In3Ni2 [No. 164], under uniaxial strain of +1.5% in the [11-20] direction; PBEsol+DMFT; electronic specific heat coefficient: 5.260 mJ/(mol K²)
NiTiSrAs2 [No. 119]; PBEsol+DMFT; electronic specific heat coefficient: 1.200 mJ/(mol K²)
Cu3AsSe2S2 [No. 42]; r2SCAN; constant-volume heat capacity (Cv, 50 K): 64.0 J/(mol K); constant-volume heat capacity (Cv, 100 K): 125.6 J/(mol K); constant-volume heat capacity (Cv, 200 K): 173.6 J/(mol K); constant-volume heat capacity (Cv, 298 K): 187.2 J/(mol K); constant-volume heat capacity (Cv, 600 K): 196.0 J/(mol K); constant-volume heat capacity (Cv, 1000 K): 198.4 J/(mol K)
amorphous Fe40Ni39Hf11B10; r2SCAN (remark: a learned potential made the glass); S_vib at room temperature: 3.55 k_B per atom; zero-point energy (ZPE): 40.1 meV per atom
CuPd4Fe [No. 65]; r2SCAN; ΔE_hull: 0.0 meV per atom; E_coh: 4.32 eV/atom; D(EF): 0.49 per eV per atom; bare electronic specific heat coefficient γ: 6.96 mJ/(mol K²); crystallographic density Dx: 10.78 g/cm^3
Y5Rh2Ga [I4/mcm]; r2SCAN; ΔE_hull: 30 meV per atom; E_coh: 4.96 eV/atom; D(EF): 0.83 per eV per atom; bare electronic specific heat coefficient γ: 15.60 mJ/(mol K²); crystallographic density Dx: 6.11 g/cm^3
beryllium monosulfide (BeS) [No. 136]; PBEsol; lowest q = 0 optical phonon frequency ν_opt (minus sign if imaginary): 66.89 cm-1; direction-averaged CLTE at room temperature: 5.271 ppm/K; average Grüneisen parameter at room temperature: 0.682; isobaric heat capacity at room temperature: 36.74 J/(mol K); entropy at 298.15 K: 32.06 J/(mol K); vs experiment: BeS (F-43m): heat capacity = 34 J/(mol K) (298 K); BeS (cubic, F-43m): standard entropy = 34 J/(mol K)
Tl3HgSr4 [No. 139]; r2SCAN; ΔE_hull: 0.0 meV per atom; E_coh: 2.27 eV/atom; D(EF): 0.58 per eV per atom; bare electronic specific heat coefficient γ: 10.96 mJ/(mol K²); crystallographic density Dx: 7.30 g/cm^3; E_form (SOC): -0.590 eV/atom
Ti3MgC [No. 221]; PBEsol+DMFT; electronic specific heat coefficient: 8.610 mJ/(mol K²)
NiPtBa2S6 [No. 225]; PBEsol+DMFT; electronic specific heat coefficient: 28.10 mJ/(mol K²)
AlTi2C [No. 166]; r2SCAN; electron-phonon coupling parameter λep: 0.19; share of the total EPC constant due to the three lowest-frequency phonon branches: 38 %; Tc: 0.00 K; Tc (anisotropic): 0.00 K; renormalized Sommerfeld coefficient γ0(1 + λep): 3.4 mJ/(K² mol of formula units); density of states at the Fermi level for both spins: 0.30 per eV per atom; vs experiment: AlTi2C (MAX phase, P63/mmc): Sommerfeld coefficient = 4.6 mJ/(mol K²) (low-temperature heat capacity)
B2 GaIr; r²SCAN, harmonic; ratio of the frequencies just above and just below the lowest phonon gap in r2SCAN (1 for a gapless spectrum): 1; r2SCAN-calculated energy of zero-point motion: 27.8 meV per atom; S_vib(298 K, r2SCAN): 71.2 J/(mol K)
MoSbBi [C2/m]; PBEsol+DMFT; electronic specific heat coefficient: 4.038 mJ/(mol K²)
In5Se [No. 123]; r2SCAN; ΔE_hull: 129 meV per atom; E_coh: 2.52 eV/atom; D(EF): 0.32 per eV per atom; bare electronic specific heat coefficient γ: 4.56 mJ/(mol K²); crystallographic density Dx: 6.89 g/cm^3
PdIn6Sn2 [Amm2]; r2SCAN; E_coh: 2.90 eV/atom; D(EF): 0.43 per eV per atom; bare electronic specific heat coefficient γ: 9.18 mJ/(mol K²); crystallographic density Dx: 7.65 g/cm^3; E_form (SOC): -0.116 eV/atom
amorphous ZrO2-TiO2 (39 mol% TiO2, balance ZrO2); r²SCAN+rVV10 (remark: a learned potential made the glass); S_vib at room temperature: 2.14 k_B per atom; zero-point energy (ZPE): 71.2 meV per atom